strontium tin oxide (Sr4SnO5) [Cm] was studied in r2SCAN, where its cell volume V (80 atoms) equals 1379 Å³ and its volume per atom equals 17.24 Å³. Within PET-OMat-S+D3(BJ) (machine-learned potential), titanium zirconium oxide (TiZrO4) [P21/c] is found to have a volume of the conventional unit cell of 139.8 Å³, a number of formula units Z of 2 and a volume per atom of 11.65 Å³. the Mn-Ni-Cu-Al compound Mn3Ni4Cu2Al3 [Immm] was studied in PBE, where its cell volume equals 298.1 Å³, its number of atoms in the cell equals 24 and its volume per atom equals 12.42 Å³. the La-Zr-Sn compound La2ZrSn2 [Immm] was studied in r2SCAN+D3(BJ)-ATM, where its unit cell volume (Z = 2) equals 301.9 Å³.